Calculated properties

r2SCAN and r2SCAN+rVV10 gives BaSiSe3 (space group C2/m, #12) a high-frequency dielectric constant of 5.53, an ε_ion of 8.67, a refractive index n of 2.35, an optical birefringence of 0.206, a reflectance R (hν < Eg) of 0.162 and a high-frequency polarizability α∞ of 20.3 Å³ per formula unit.
r2SCAN predicts that Hf3ZrBN3 (space group Pm-3m) has an electric field gradient (EFG) Vzz at nitrogen nuclei of 0.19 ×10²¹ V/m², a η of the EFG at N of 0.00, an absolute value of the nuclear quadrupole coupling constant of nitrogen of 0.096 MHz and a highest N NQR frequency of 0.072 MHz.
TASK predicts that C3H6N8O6 (space group P-1, #2) (remark: doubtful) has a hole effective mass mh* harmonically averaged over directions of 5.811 m₀.
r2SCAN predicts that the (010) surface plane of SiO2 (space group P-1, #2) (outermost layer O, subsurface Si, from the bulk band edges) has a surface electron affinity χ of 3.26 eV. As measured, SiO2 (amorphous) has a surface electron affinity of 0.9 eV (298 K).
rev-vdW-DF2 predicts that a 2D sheet of In3GaSe4 (space group Pm, #6) (1 layer) (remark: doubtful) has a surface electron affinity χ of 4.72 eV.
r2SCAN gives Y2MnGa8 (space group P4/mmm) an Y 4d partial density of states at the Fermi level per eV per Y atom of 0.37, a Mn 3d partial density of states at the Fermi level per eV per Mn atom of 0.61, a Ga 4s partial density of states at the Fermi level per eV per Ga atom of 0.055 and a Ga 4p partial density of states at the Fermi level per eV per Ga atom of 0.20.
r2SCAN+rVV10 gives Ge2Te2S (space group Cmc21, #36) an imaginary dielectric function ε2 (interband only) at 0.5 eV of 76, an imaginary dielectric function ε2 (interband only) at 0.75 eV of 36, an imaginary dielectric function ε2 (interband only) at 1 eV of 27, an imaginary dielectric function ε2 (interband only) at 1.25 eV of 15, an imaginary dielectric function ε2 (interband only) at 1.5 eV of 10 and an imaginary dielectric function ε2 (interband only) at 2 eV of 15.
r2SCAN predicts that a neutral Ge vacancy in CaGe (space group Cmcm) (Ge-rich) has an energy of formation of 1.87 eV.
r2SCAN+rVV10 gives Pt(001) on CaTiO3(100) (orthorhombic perovskite structure) an equilibrium interfacial distance d0 of 1.87 angstrom.
r2SCAN+SOC predicts that CoAs2 (space group Pnnm, #58) (remark: The undoped crystal's own electrons and holes change the coefficient by 10 μV/K or more up to 10²¹ per cm³ at 300 K, up to 10²¹ at 600 K and up to 10²¹ at 900 K, and the second set's often at heavier doping and lower temperature too. Those values, of which some even have their sign reversed, hang on the overlap, and on giving electrons and holes the same relaxation time. r2SCAN can close a real gap. HSE06 gives these bands no gap) has an intrinsic c-axis conductivity per unit relaxation time (σc/τ) at T = 300 K of 400 ×10¹⁸ per Ω m s, an intrinsic c-axis conductivity per unit relaxation time (σc/τ) at T = 600 K of 400 ×10¹⁸ per Ω m s and an intrinsic c-axis conductivity per unit relaxation time (σc/τ) at T = 900 K of 410 ×10¹⁸ per Ω m s.
r2SCAN gives Ni migration by the vacancy mechanism in ZnO (wurtzite, on Zn's site, paired with a vacancy of Zn, charge -2, unpaired electrons: 2) (remark: this method missed its lab check) a migration barrier in the (0 0 1) plane of 0.96 eV.
r2SCAN gives Nb3Mo2Pd (space group P4/mmm) a plasma energy of 4.35 eV, an rms band velocity at the Fermi level of 3.60 ×10⁵ m/s, a ρ·λ of 11.6 ×10⁻¹⁶ Ω m², a minimum unscreened plasma frequency of 4.20 eV, a largest principal plasma frequency of 4.63 eV and a product of resistivity and electron mean free path along the most favourable axis of 11.0 ×10⁻¹⁶ Ω m².
r2SCAN gives double perovskite Ca2TiSiO6 a formation energy relative to the convex hull of 82 meV/atom, an energy of cohesion of 6.34 eV/atom and a theoretical density of 4.11 g/cm^3.
HSE06+SOC predicts that Sr5Bi2O2 (space group P4/mmm, #123) has an electrical conductivity per relaxation time σ/τ of the undoped material at 300 K of 4.5e-06 ×10¹⁸ per Ω m s, an electrical conductivity per relaxation time σ/τ of the undoped material at 600 K of 0.0059 ×10¹⁸ per Ω m s and an electrical conductivity per relaxation time σ/τ of the undoped material at 900 K of 0.084 ×10¹⁸ per Ω m s.
r2SCAN with HSE06 band edges gives H at an interstitial site (H(i)) in α-Si3N4 a relaxation energy for hole capture in charge state -1 of 1.96 eV, an emission peak energy for radiative hole capture in charge state -1 of 1.16 eV and a FWHM at 300 K of the luminescence from hole capture by a centre of charge -1 of 0.84 eV.
r2SCAN+U predicts that Fe3CrSb2(PO4)6 (space group R3, #146) has an electric field gradient (EFG) Vzz at chromium nuclei of 0.134 ×10²¹ V/m², a η of the EFG at Cr of 0.00, an absolute value of the nuclear quadrupole coupling constant of chromium of 0.488 MHz and a highest Cr NQR frequency of 0.244 MHz.
r2SCAN+rVV10 gives Pnma SrGd2O4(001) on Fd-3m ZnAl2S4(110) a work per unit area to separate the interface into two free surfaces of 1.14 J m-2, a shortest interatomic distance across the interface of 1.87 angstrom and a dipole potential step across the interface of -1.93 eV.
r2SCAN gives Sr2Pt4In3Ge (space group P-4m2) an electric field gradient (EFG) Vzz at strontium nuclei of -0.62 ×10²¹ V/m², a η of the EFG at Sr of 0.42, an absolute value of the nuclear quadrupole coupling constant of strontium of 4.60 MHz, a highest Sr NQR frequency of 0.755 MHz, an electric field gradient (EFG) Vzz at germanium nuclei of -2.02 ×10²¹ V/m² and a η of the EFG at Ge of 0.00.
r2SCAN gives Ta5Sb4 (space group I4/m) a theoretical energy gap including spin-orbit interaction of 0.00 eV.
r2SCAN predicts that Y5Au4Zn (space group P4/mmm, #123) (remark: metallic, and in good metals electrons carry most of the heat) has a B/G of 2.46, a speed of longitudinal sound waves of 3.79 km/s, a transverse sound velocity of 1.95 km/s, a vm of 2.18 km/s, a Debye temperature of 228 K and a κL,min of 0.53 W/(m K).
r2SCAN and r2SCAN+rVV10 gives hexagonal CdS a largest electro-optic tensor element rij of 3.05 pm/V, a largest EO figure of merit n³r of 38.8 pm/V and a largest n³r divided by the dielectric constant along the field of 4.27 pm/V.
r2SCAN gives Sr2Pd6BiSb (space group C2/m, #12) a worst-axis ρ0λ of 26.8 ×10⁻¹⁶ Ω m².
GLLB-SC predicts that Zn3S2Te (space group P3m1) has a hole effective mass mh* harmonically averaged over directions of 0.284 m₀.
HSE06 gives HgZn3S4 (space group Pmn21, #31) a theoretical direct band gap of 2.46 eV.
r2SCAN+rVV10 predicts that bilayer LuPS4 (remark: this method failed a lab check: work of separation) has an energy per unit area required to separate the layers of 0.227 J m-2.
r2SCAN+rVV10 gives an As2Se3(010) [P21/c]/ScPtSb(110) [F-43m] junction a work per unit area to separate the interface into two free surfaces of 0.992 J m-2, a shortest interatomic distance across the interface of 2.59 angstrom and a dipole potential step across the interface of 0.895 eV.
r2SCAN+rVV10 predicts that Y2CuInSe4 (space group Cmcm, #63) has an a-axis electron effective mass of 0.28 m₀, an electron effective mass along the b axis of 0.79 m₀ and an electron effective mass along c of 6.0 m₀.
r2SCAN gives NaSrInF6 (space group P-31c, #163) a c-axis hole effective mass of 13 m₀.
r2SCAN+SOC predicts that hole carriers in Ca2LaAgSe4 (space group P2/m, #10) (remark: The undoped crystal's own electrons and holes change the coefficient by 10 μV/K or more up to 10¹⁸ per cm³ at 900 K, and the second set's often at heavier doping and lower temperature too. Those values hang on the gap, and on giving electrons and holes the same relaxation time. r2SCAN usually makes a gap too narrow. HSE06 gives these bands a gap of 1.75 eV) has a thermopower at 300 K for a doping level of 1e+18 cm⁻³ of 601 μV K⁻¹, a thermopower at 300 K for a doping level of 1e+19 cm⁻³ of 404 μV K⁻¹, a thermopower at 300 K for a doping level of 1e+20 cm⁻³ of 221 μV K⁻¹ and a thermopower at 300 K for a doping level of 1e+21 cm⁻³ of 108 μV K⁻¹.
r2SCAN+rVV10 gives Ba2InPb (space group Amm2, #38) a formation energy of -0.69 eV/atom.
G0W0@HSE06 predicts that Cs4Ge(P2Se6)2 (space group Pca21, #29) (on the r2SCAN+rVV10 structure) has a theoretical bandgap energy of 2.93 eV. In experiments on Cs4Ge(P2Se6)2 (orthorhombic), the band gap is 2.0 eV.
PBEsol gives Fe13Ge3 (space group Pm-3m, #221) a spin-resolved λtr for the minority channel of 0.64.